PBE predicts that orthorhombic lithium manganese dioxide has a density of 4.14 g/cm³, an energy above competing phases of -14 meV/atom and a cohesive energy of 4.80 eV/atom. Experimentally, it has a density of 4.2 g/cm³ (orthorhombic). LDA gives AlH3 in R-3c (at 4.5 GPa) a shear modulus (Hill average) of 59.34 GPa, a Young's modulus (Hill average) of 135.5 GPa, an elastic constant C11 of 130.0 GPa, an elastic constant C12 of 9.53 GPa and an elastic constant C13 of 34.98 GPa. HSE06 gives SrCd2Br3Cl3 in P31m a computed band gap of 4.42 eV. PBE predicts that orthorhombic Al<sub>3</sub>AsSb<sub>2</sub> in Imm2 ((001)-plane biaxial strain: -3%) (remark: doubtful) has a static dielectric constant of 12.9. r2SCAN+U gives rhombohedral Ni<sub>2</sub>KO<sub>4</sub> in R-3m a largest atomic moment of 1.65 μB, a magnetisation of 0.00 T and a lead of parallel spins over the best other order of -2 meV per magnetic atom. r²SCAN gives orthorhombic TaNaO<sub>2</sub>F<sub>2</sub> in Pnc2 a density of 5.80 g/cm³ and a cohesive energy of 5.92 eV/atom. r2SCAN+U predicts that rhombohedral Fe<sub>2</sub>Sr<sub>7</sub>O<sub>10</sub> in R-3m has a density of 4.89 g/cm³ and an energy above competing phases of 89 meV/atom. r2SCAN+D4 predicts that monoclinic chlorine perchlorate (Cl<sub>2</sub>O<sub>4</sub>) in P2<sub>1</sub> has a magnetic moment of 0.00 μB per atom. PBEsol predicts that hexagonal Mo<sub>2</sub>CAl in P-6m2 (remark: without LO-TO splitting) has a highest zone-center phonon of 664 cm⁻¹. linear response in PBEsol predicts that CaPd3 in Pm-3m has an electron-phonon coupling λ of 0.23. PBEsol predicts that cubic AlWTi<sub>2</sub> in Fm-3m (compare: structure) has a volume in PBEsol of 15.59 Å³ per atom and a formation energy in PBEsol of -0.244 eV per atom. PET-OMAD-S (machine-learned potential) gives trigonal GaCaGeH in P3m1 a shear modulus (Hill average) of 33.43 GPa, a Young's modulus (Hill average) of 83.13 GPa, an elastic constant C11 of 130.9 GPa, an elastic constant C12 of 46.16 GPa, an elastic constant C13 of 26.96 GPa and an elastic constant C33 of 62.77 GPa.